BaAlPH2 (Pnma) by r2SCAN+rVV10 → total spin moment 0.00 μB/formula unit
tetragonal Ni9SiTe2 (P4mm) by DFT (r2SCAN) (remark: the magnetic order is undecided) → total spin moment 2.23 μB/formula unit